Computed values

Within r2SCAN+rVV10, NaY2O2 (space group #139) is found to have a conventional cell volume of 247.0 Å³ and a number of atoms in the cell of 10. LN-type ZnSnO3 was studied in r2SCANh, where its conventional cell volume (hexagonal axes) equals 333.9 Å³ and its number of atoms in the cell equals 30. Within GGA-PBE, KSbP2O8 (space group #148) is found to have a conventional cell volume (hexagonal axes) of 534.2 Å³, a number of atoms in the cell of 36 and a volume per atom of 14.84 Å³. Within PET-MAD-S 1.6 (machine-learned potential), beta-MoSi2 is found to have a conventional cell volume of 119.1 Å³ and a number of atoms in the cell of 9. Within PET-MAD-S 1.6 (machine-learned potential), TlIn4Br5 (space group #71) is found to have a conventional cell volume of 724.7 Å³ and a number of formula units Z of 2. RaPr2PdO5 (space group #127) was studied in r²SCAN, where its conventional cell volume equals 281.3 Å³ and its number of atoms in the cell equals 18. Within r2SCAN+rVV10, In2As2STe5 (space group #160) is found to have a conventional cell volume (hexagonal axes, 30 atoms) of 844.6 Å³ and a volume per atom of 28.15 Å³. Within r2SCAN+rVV10, MnTe2S6 (space group #12) is found to have a conventional cell volume (18 atoms) of 412.9 Å³.